DFT results

We ran DFT (r2SCAN) on tetragonal Ba₂Zn₄InGa₃ in P-4m2 and found that its unscreened plasma energy of free electrons is 5.28 eV, its least unscreened plasma energy over polarisations is 4.62 eV, its lowest plasmon is 11.10 eV, its plasmonic quality −ε1/ε2 at 633 nm is 0.02, its sunlight absorbed by an opaque piece is 39 % and its daylight through a 10 nm film is 26 %.
We ran DFT (r2SCAN) on monoclinic In₂B₅N₇ in Cm and found that its lattice constant a is 14.08 Å, its lattice constant b is 2.709 Å, its lattice constant c is 6.617 Å and its β of the conventional cell is 112.4 °.
When CuZn4(TeO3)4Cl2 in P-1 is calculated with r2SCAN+U, the energy above hull is 0.0 meV/atom, the density is 4.87 g/cm³ and the formation energy with spin-orbit coupling is -1.343 eV/atom.
When orthorhombic YMgCu₄ in Cmmm is calculated with DFT (r2SCAN), the density is 6.40 g/cm³, the energy above competing phases is 62 meV/atom, the cohesive energy is 3.73 eV/atom and the states at Fermi level is 0.56 per eV per atom.
We ran DFT-PBEsol on Ce at the Th position in monoclinic K₂SrThSe₄ in P2/m (substituted fraction x = 1/4) and found that its substitution energy is 0.59 eV.
We ran r2SCAN + spin-orbit coupling on holes in CsTbS2 in P63/mmc and found that its Seebeck coefficient at 300 K (doping 1e+18 per cm³) is 578 μV/K, its Seebeck coefficient at 300 K (doping 1e+19 per cm³) is 381 μV/K, its Seebeck coefficient at 300 K (doping 1e+20 per cm³) is 192 μV/K and its Seebeck coefficient at 300 K (doping 1e+21 per cm³) is 66 μV/K.
When trigonal InHfTaO₆ in P-31c is calculated with r2SCAN shifted to the HSE06 gap, the onset of direct absorption at 1 per μm is 5.24 eV, the calculated onset above band gap is 0.62 eV, the onset of direct absorption at 10 per μm is 5.60 eV, the direct absorption at 589 nm is 0.00 per μm and the efficiency of an ideal solar cell 0.5 μm thick by direct absorption is 0.0 %.
We ran r2SCAN+rVV10 on rhombohedral ZnC₂S₂O₆F₆ in R-3 and found that its shear modulus is 13.8 GPa, its Young's modulus is 33.8 GPa, its Poisson ratio is 0.22, its density is 2.88 g/cm³, its hydrostatic bulk modulus is 20.4 GPa and its universal anisotropy index is 0.69.
We ran PET-MAD-S 1.6 (machine-learned potential) on tetragonal Ca₃PbCu₄As₄F₄ in I4mm and found that its volume is 17.1 Å³ per atom.
When Sr5Ga6O14 in P21/c is calculated with DFT (r2SCAN), the strongest Raman line is 684 cm-1, the strongest Raman line percent of area is 14, the strongest Raman line efficiency is 27 ×10⁻⁹ per cm per sr, the total Raman efficiency is 190 ×10⁻⁹ per cm per sr and the mean electronic permittivity is 3.26.
When monoclinic ScAu₈Zn₂ in C2/m is calculated with DFT (r2SCAN), the permittivity at 633 nm (ε1) is -14 and the permittivity at 633 nm (ε2) is 23.
When Cu2O3 in Cmmm is calculated with DFT (r2SCAN), the lattice constant a is 7.306 Å, the lattice constant b is 9.437 Å and the lattice constant c is 2.866 Å.
When orthorhombic V₆MoMn₅ in Immm is calculated with DFT (r2SCAN), the volume is 13.4 Å³ per atom.
We ran r2SCAN with HSE06 band edges on P on N's site in Cs(NH3)NH2 in Pnma (site 4c at 0.14 0.25 0.38) and found that its unpaired electrons (charge +1) is 1 and its unpaired electrons (charge 0) is 0.00.
When mobile holes (h⁺) in tetragonal AgBi₂CuO₂Se₂ in P-4m2 is calculated with HSE06 + spin-orbit coupling, the highest power factor over relaxation time (300 K) is 26 ×10¹⁰ W/(m K² s), the highest power factor over relaxation time (600 K) is 55 ×10¹⁰ W/(m K² s) and the highest power factor over relaxation time (900 K) is 72 ×10¹⁰ W/(m K² s).
We ran r2SCAN+U on triclinic Fe₁₇Ti₇O₃₂ in P1 and found that its energy of formation is -2.17 eV per atom.
When tetragonal Ni₇Al in I4/mmm (under biaxial strain of -0.75% in the (100) plane) is calculated with DFT-PBEsol, the volume is 10.6 Å³ per atom.
When the (101) surface of LiPN2 in I-42d (ending in half a plane of N over Li, from the bulk band edges) is calculated with DFT (r2SCAN), the surface ionization energy is 5.50 eV.
We ran r2SCAN+rVV10 on In2TaF8 in P-1 and found that its states at Fermi level with spin-orbit coupling is 0.15 per eV per atom.
We ran r2SCAN+rVV10 on triclinic C₂₀H₃₆N₄O₄P₂S₄ in P-1 and found that its energy above hull is 138 meV/atom, its cohesive energy is 4.40 eV/atom and its density is 1.40 g/cm³.
We ran r2SCAN+rVV10 on monoclinic WSiO₅ in C2/c and found that its density is 5.66 g/cm³, its energy above competing phases is 59 meV/atom and its cohesive energy is 6.51 eV/atom.
When a neutral Al vacancy in cubic InAl₃As₄ in P-43m (Al-rich conditions) is calculated with DFT (r2SCAN), the defect formation energy is 4.63 eV.
When lakargiite (CaZrO₃) is calculated with r2SCAN+U, scaled to measurement, the energy of Mn²⁺'s emission from r2SCAN+U is 2.01 eV.
We ran PET-OMat-S (machine-learned potential) on hexagonal ScPdGa in P-62m (remark: without LO-TO splitting) and found that its top optical phonon is 232 cm⁻¹.